At the GFN1-xTB (tight binding) level, ordered InP0.5As0.5 (Cm, no. 8) shows a volume of the conventional unit cell of 654.4 Å³ and a number of atoms in the cell of 24.

According to DFT-r2SCAN, LiCaTl (P-6m2, no. 187) has a volume of the conventional unit cell (Z = 3) of 233.0 Å³ and a volume per atom of 25.89 Å³.

According to DFT-r2SCAN, Sc3Sn5 (P-62m) has a unit cell volume of 194.0 Å³ and a number of atoms in the cell of 8.

At the r2SCAN+rVV10 level, tetragonal CsAuBr3 perovskite (I4/mmm) shows a unit cell volume of 664.4 Å³ and a number of formula units Z of 4.

At the DFT-r2SCAN level, Sr2AgZn3 (Imm2, no. 44) shows a unit cell volume of 306.6 Å³ and a number of atoms in the cell of 12.

According to PET-OMAD-S (machine-learned potential), ZrNbW (Imma, no. 74) has a volume of the conventional unit cell (12 atoms) of 226.1 Å³.

At the DFT-r2SCAN level, Y6Ag5In (Cmmm, no. 65) shows a unit-cell volume of 584.6 Å³, a number of formula units Z of 2 and a volume per atom of 24.36 Å³.

At the DFT-r2SCAN level, Na3CdIn2O6 (C2/m, no. 12) shows a volume of the unit cell (Z = 2) of 300.7 Å³.

According to DFT-r2SCAN, Sr2Ga2Se5 (Pna21, no. 33) has a volume of the unit cell of 1009 Å³ and a number of atoms in the cell of 36.

According to vdW-DF3-opt1, TaWPd6 (Cmmm, no. 65) has a unit-cell volume of 238.6 Å³ and a number of formula units Z of 2.

At the DFT-r2SCAN level, LaBN2 (P-1) shows a conventional cell volume of 306.0 Å³ and a number of atoms in the cell of 24.

At the DFT-r2SCAN level, Li4InO2 (P-3m1, no. 164) shows a volume of the conventional unit cell of 91.07 Å³, a number of formula units Z of 1 and a volume per atom of 13.01 Å³.

According to r2SCAN+D3(BJ)-ATM, LaPdGeP (P4/nmm) has a unit-cell volume (Z = 2) of 169.8 Å³.

At the r2SCAN+SOC level, Sc2RuNi (P4/mmm, no. 123) shows a unit-cell volume (Z = 1) of 63.82 Å³.

At the DFT-r2SCAN level, NiPd3Te (I4/mmm, no. 139) shows a volume of the conventional unit cell of 325.4 Å³ and a number of formula units Z of 4.

At the DFT-PBEsol level, Mg4Cd2TeSe5 (P1, no. 1) shows a unit cell volume (12 atoms) of 333.9 Å³.

At the PET-OMat-S (machine-learned potential) level, TaW6Al (R-3m, no. 166) shows a volume of the unit cell (hexagonal axes, Z = 3) of 389.5 Å³.

At the r2SCAN+rVV10 level, zirconium monotelluride (ZrTe) (P4/nmm, no. 129) shows a unit-cell volume (Z = 2) of 101.4 Å³.

At the DFT (LDA) level, SnPbGe3Si3 (Pm) shows a conventional cell volume (Z = 1) of 195.3 Å³.

According to r2SCAN+rVV10, ordered Ca3Sb1.5As0.5 (R-3c, no. 167) has a conventional cell volume (hexagonal axes, 60 atoms) of 1853 Å³.

According to DFT-PBEsol, VWO5 (I4mm, no. 107) has a unit cell volume of 229.6 Å³, a number of atoms in the cell of 14 and a volume per atom of 16.40 Å³.

At the DFT-PBEsol level, Sc4Ga3Si5 (Cm, no. 8) shows a cell volume V (Z = 2) of 401.3 Å³ and a volume per atom of 16.72 Å³.

At the DFT-r2SCAN level, Zr2PdAuCu2In2 (P-4m2, no. 115) shows a unit cell volume of 140.2 Å³ and a number of atoms in the cell of 8.

At the DFT-PBEsol level, Zr2Co2BiSb (R3m, no. 160) shows a volume of the conventional unit cell (hexagonal axes) of 336.7 Å³, a number of atoms in the cell of 18 and a volume per atom of 18.70 Å³.